DFT results

[r2SCAN] Mg16CuAl12 (Cm): main component V_zz of the EFG tensor at Cu = -1.46 ×10²¹ V/m², copper electric field gradient (EFG) asymmetry parameter = 0.66, magnitude of the Cu quadrupole coupling constant = 7.77 MHz, highest nuclear quadrupole resonance frequency of copper = 4.16 MHz
[r2SCAN] AlPt2ScSr (I-4m2): main component V_zz of the EFG tensor at Sr = 6.32 ×10²¹ V/m², strontium electric field gradient (EFG) asymmetry parameter = 0.00, magnitude of the Sr quadrupole coupling constant = 46.6 MHz, highest nuclear quadrupole resonance frequency of strontium = 7.77 MHz, main component V_zz of the EFG tensor at Sc = 2.98 ×10²¹ V/m², scandium electric field gradient (EFG) asymmetry parameter = 0.00
[r2SCAN] ZnY3C (Pm-3m): main component V_zz of the EFG tensor at Y = -24.2 ×10²¹ V/m², yttrium electric field gradient (EFG) asymmetry parameter = 0.00, main component V_zz of the EFG tensor at Zn = 0.00 ×10²¹ V/m², main component V_zz of the EFG tensor at C = 0.00 ×10²¹ V/m²
[r2SCAN] Pd5TiMg4 (P4/mmm): main component V_zz of the EFG tensor at Ti = 0.73 ×10²¹ V/m², titanium electric field gradient (EFG) asymmetry parameter = 0.00, magnitude of the Ti quadrupole coupling constant = 4.36 MHz, highest nuclear quadrupole resonance frequency of titanium = 0.934 MHz
[r2SCAN+U] ZrCuTlF7 (Cmcm): main component V_zz of the EFG tensor at Tl = -8.89 ×10²¹ V/m², thallium electric field gradient (EFG) asymmetry parameter = 0.17, main component V_zz of the EFG tensor at Cu = -27.0 ×10²¹ V/m², copper electric field gradient (EFG) asymmetry parameter = 0.44, magnitude of the Cu quadrupole coupling constant = 144 MHz, highest nuclear quadrupole resonance frequency of copper = 74.0 MHz
[r2SCAN] Nb3CTe3 (P2_1/m): main component V_zz of the EFG tensor at C = -0.85 ×10²¹ V/m², carbon electric field gradient (EFG) asymmetry parameter = 0.30
[r2SCAN] Zn5Co2Y (Immm): main component V_zz of the EFG tensor at Y = 9.95 ×10²¹ V/m², yttrium electric field gradient (EFG) asymmetry parameter = 0.41, main component V_zz of the EFG tensor at Co = -2.85 ×10²¹ V/m², cobalt electric field gradient (EFG) asymmetry parameter = 0.81, magnitude of the Co quadrupole coupling constant = 29.0 MHz, highest nuclear quadrupole resonance frequency of cobalt = 5.77 MHz
[r2SCAN] Au3PtSr2Ge4 (P-4m2): main component V_zz of the EFG tensor at Sr = 0.85 ×10²¹ V/m², strontium electric field gradient (EFG) asymmetry parameter = 0.88, magnitude of the Sr quadrupole coupling constant = 6.26 MHz, highest nuclear quadrupole resonance frequency of strontium = 0.974 MHz
[r2SCAN] MoSeI (F-43m): main component V_zz of the EFG tensor at Mo = 0.82 ×10²¹ V/m², molybdenum electric field gradient (EFG) asymmetry parameter = 0.00, magnitude of the Mo quadrupole coupling constant = 0.434 MHz, highest nuclear quadrupole resonance frequency of molybdenum = 0.130 MHz, main component V_zz of the EFG tensor at Se = -6.99 ×10²¹ V/m², selenium electric field gradient (EFG) asymmetry parameter = 0.00
[r2SCAN] Ag5Pd2Ba4 (P2/m): main component V_zz of the EFG tensor at Pd = 10.4 ×10²¹ V/m², palladium electric field gradient (EFG) asymmetry parameter = 0.23, magnitude of the Pd quadrupole coupling constant = 166 MHz, highest nuclear quadrupole resonance frequency of palladium = 49.4 MHz
[r2SCAN+rVV10] C6H4Cl2N2NiO (P2/c): main component V_zz of the EFG tensor at Ni = 1.02 ×10²¹ V/m², nickel electric field gradient (EFG) asymmetry parameter = 0.91, magnitude of the Ni quadrupole coupling constant = 4.01 MHz, highest nuclear quadrupole resonance frequency of nickel = 2.26 MHz, main component V_zz of the EFG tensor at O = 19.7 ×10²¹ V/m², oxygen electric field gradient (EFG) asymmetry parameter = 0.33
[r2SCAN] PdPaSi (P3m1): main component V_zz of the EFG tensor at Pd = 13.4 ×10²¹ V/m², palladium electric field gradient (EFG) asymmetry parameter = 0.00, magnitude of the Pd quadrupole coupling constant = 213 MHz, highest nuclear quadrupole resonance frequency of palladium = 63.9 MHz, main component V_zz of the EFG tensor at Si = 0.33 ×10²¹ V/m², silicon electric field gradient (EFG) asymmetry parameter = 0.00